r²SCAN gives AgPtSc2 (No. 225) a formation energy from the elements of -0.82 eV atom⁻¹.